ZnAlF₆ (R-3) was studied in DFT-r2SCAN, where its nearest neighbours (Al–F) equals 1.80 Å and its nearest neighbours (Zn–F) equals 1.95 Å.
Within r2SCAN and HSE06, CuTi₂O₂(PO₄)₂ (P2₁/c) is found to have a highest polar longitudinal frequency of 1231 cm-1.